{"formula": "cubic Y4N3", "sg": "Pm-3m", "xc": "r2SCAN", "ħω_p (intraband, unscreened) [eV]": 3.27, "lowest plasmon energy [eV]": 12.75, "solar absorptance of an opaque sample [%]": 61, "visible light transmission (VLT) through a 10 nm film [%]": 58, "interband ε2 averaged over 800–2500 nm": 14}
{"formula": "orthorhombic HfCa2O4", "sg": "Pbam", "xc": "r2SCAN with the gap of HSE06, with independent particles", "largest principal refractive index in the long-wavelength limit": 1.92, "Wemple–DiDomenico oscillator energy [eV]": 10.5}
{"formula": "triclinic KZn(HSO4)(SO4)·2H2O", "sg": "P1", "xc": "r2SCAN", "mean atoms-in-molecules (AIM) basin volume for K [Å³]": 20.3, "mean atoms-in-molecules (AIM) basin volume for Zn [Å³]": 8.7, "mean atoms-in-molecules (AIM) basin volume for H [Å³]": 1.8, "mean atoms-in-molecules (AIM) basin volume for S [Å³]": 3.5, "mean atoms-in-molecules (AIM) basin volume for O [Å³]": 16.0}
{"formula": "orthorhombic Pt2Ir2Pb4C3N", "sg": "Fmmm", "xc": "HSE06", "wavenumber of the lowest-lying optical phonon at the Brillouin zone centre (negative if imaginary) [cm^-1]": -37.74}
{"formula": "orthorhombic Al4Pd2ScSr", "sg": "Amm2", "xc": "r2SCAN", "worst-axis ρ0λ [×10⁻¹⁶ Ω m²]": 20.0}
{"formula": "trigonal InNi2", "sg": "P-3m1", "xc": "RPA@r2SCAN", "total energy with respect to the P63/mmc structure [meV atom⁻¹]": -19.86}
{"formula": "monoclinic AsP3", "sg": "Pm", "xc": "r2SCAN+rVV10", "C11 [GPa]": 156, "C12 [GPa]": 22.1, "C13 [GPa]": -12.1, "C22 [GPa]": 166, "C23 [GPa]": 74.4, "C33 [GPa]": 84.2}
{"formula": "tetragonal InZn2Sc", "sg": "P4/mmm", "xc": "r2SCAN", "remark": "metallic, and in good metals electrons carry most of the heat", "ratio of bulk modulus to shear modulus": 1.70, "longitudinal speed of sound [km/s]": 4.64, "speed of sound (transverse waves) [km/s]": 2.67, "average elastic wave velocity vm [km/s]": 2.96, "Debye temperature [K]": 335, "lower limit of lattice thermal conductivity [W m-1 K-1]": 0.80}
{"formula": "tetragonal PtCo3Y4", "sg": "P4/mmm", "xc": "PBEsol+DMFT", "largest paramagnetic-state d-shell local moment at long times [μB]": 0.547, "largest instantaneous d-shell moment m_inst [μB]": 1.502, "m*/m_band": 1.882}
{"formula": "orthorhombic Zn5PdBa2", "sg": "Cmcm", "xc": "r2SCAN", "real relative permittivity (n² − k²) at 633 nm": -10, "ε2 at 633 nm": 17}
{"formula": "monoclinic PbRb3F7", "sg": "Cm", "xc": "r2SCAN", "E(VB) − E(VB−1) [eV]": 0.30}
{"formula": "tetragonal Cu2ZrHfGe4", "sg": "P4mm", "xc": "r2SCAN", "C11 [GPa]": 221, "C12 [GPa]": 85.6, "C13 [GPa]": 90.6, "C33 [GPa]": 185, "C44 [GPa]": 93.6, "C66 [GPa]": 96.6}